Ga4PtRh5 in P4/mmm
functional: r2SCAN
reflectivity at 450 nm: 51 %
reflectivity at 550 nm: 53 %
reflectivity at 633 nm: 55 %
reflectivity at 650 nm: 55 %

Au8Ag4Ca in I4/mmm
functional: r2SCAN
reflectivity at 450 nm: 47 %
reflectivity at 550 nm: 72 %
reflectivity at 633 nm: 79 %
reflectivity at 650 nm: 80 %